rhombohedral SrNiF6 (R-3m), -4.5% (11-20) biaxial strain, out-of-plane dimension fixed by r2SCAN meta-GGA => static dielectric constant 7.2
orthorhombic AgZn3Al2 (Pmc21) by r2SCAN meta-GGA => interband ε2 (3 eV) 9.8, interband ε2 (5 eV) 1.8
monoclinic Y6Ge3Se2S (C2/m) by r2SCAN meta-GGA => shortest distance from S to its first shell of neighbours 2.925 Å, longest distance from S to its first shell of neighbours 2.931 Å
tetragonal Ba2Cr3As2O2 (I4/mmm) by r2SCAN meta-GGA (remark: metallic, and in good metals electrons carry most of the heat) => bulk over shear modulus 1.63, longitudinal sound speed 4.76 km/s, transverse sound speed 2.76 km/s, mean sound speed 3.07 km/s, Debye temperature 341 K, minimum lattice thermal conductivity 0.80 W/(m K)
monoclinic CaTaO2 (C2/m) by DFT-LDA => computed band gap 0.00 eV
amorphous 85SiO2–15MgO (mol%) by r2SCAN meta-GGA (remark: a learned potential made the glass) => formation energy -2.900 eV/atom
Tl2AgSn3S8 (R3m) by HSE06 hybrid DFT => computed gap of one spin 1.38 eV
CaCuP4O12 (C2/c) by HSE06 hybrid DFT => computed band gap 4.15 eV
orthorhombic GaOF (Pmn21) by HSE06 hybrid DFT => computed least direct gap 4.15 eV, computed band gap with spin-orbit coupling 4.15 eV, density 5.50 g/cm³, energy above competing phases 46 meV/atom
NiAu2Zn3, (101) film, about 9 Å thick (on the ordered crystal's own axes), with Pd for the outermost Au by GGA-PBEsol => computed band gap 0.00 eV
trigonal Hf6N (P-31c) by r2SCAN meta-GGA (remark: metallic, and in good metals electrons carry most of the heat) => bulk over shear modulus 1.86, longitudinal sound speed 4.17 km/s, transverse sound speed 2.33 km/s, mean sound speed 2.60 km/s, Debye temperature 287 K, minimum lattice thermal conductivity 0.68 W/(m K)
orthorhombic BaLu2Te4 (Pnma) by r2SCAN+rVV10 => mean phonon frequency (Ba) 81 cm-1, mean phonon frequency (Lu) 92 cm-1, mean phonon frequency (Te) 101 cm-1
monoclinic Tl2HfBr2Cl4 (C2/m) by r2SCAN+rVV10 => formation energy -1.68 eV per atom
tetragonal La4PtZn3 (P4/mmm) by r2SCAN meta-GGA => plasma frequency 3.72 eV, rms Fermi velocity 3.93 ×10⁵ m/s, resistivity times mean free path 15.7 ×10⁻¹⁶ Ω m², lowest plasma frequency 2.74 eV, highest plasma frequency 4.13 eV, resistivity times mean free path along best axis 13.1 ×10⁻¹⁶ Ω m²
orthorhombic Mg2GeSe4 (Pnma) by r2SCAN meta-GGA => lattice thermal conductivity in its best direction at 300 K by the Boltzmann equation in r2SCAN 3.74 W/(m K)
tetragonal Rb2NaTeH (P4/mmm) by DFT-LDA => volume 28.6 Å³ per atom